Calculated properties

formula	space group	theory	result
Sc3Ge7	Cmmm	r²SCAN	spread of the superconducting gap over the Fermi surface in r2SCAN, with any correction for spin-orbit coupling 61 %; London penetration depth without defects in r2SCAN, with any correction for spin-orbit coupling 52 nm; coherence length without defects in r2SCAN, with any correction for spin-orbit coupling 455 nm; product of λ and the phonons' mean square energy in r2SCAN, with any correction for spin-orbit coupling 169 meV²; logarithmic mean energy of the phonons that couple 15.0 meV
InY3N2	P63/mmc, #194	r²SCAN	spread of the superconducting gap over the Fermi surface in r2SCAN, with any correction for spin-orbit coupling 239 %; London penetration depth without defects in r2SCAN, with any correction for spin-orbit coupling 64 nm; coherence length without defects in r2SCAN, with any correction for spin-orbit coupling 387 nm; product of λ and the phonons' mean square energy in r2SCAN, with any correction for spin-orbit coupling 249 meV²; logarithmic mean energy of the phonons that couple in r2SCAN, with any correction for spin-orbit coupling 10.1 meV; depairing current density without defects 6 MA/cm²